Simulation summary

r2SCAN meta-GGA gives LaRh2Zn3 (space group P6/mmm) a unit-cell volume (6 atoms) of 104.6 Å³ and a volume per atom of 17.44 Å³.
PET-OMAD-S (machine-learned potential) gives In (indium) (space group P63/mmc, no. 194) a unit-cell volume of 102.6 Å³, a number of atoms in the cell of 4 and a volume per atom of 25.64 Å³.